Simulation summary

formula	space group	functional	formation energy [eV per atom]
In₂Pb	Fm3̄m, no. 225	r2SCAN	0.1
Sb₈Te₉	R3̄m, no. 166	r2SCAN	-0.1
Gd2In	P63/mmc	PET-OMat-S (machine-learned potential)	-0.4
Pt₃Zr₂	Cmcm, no. 63	r2SCAN	-1.1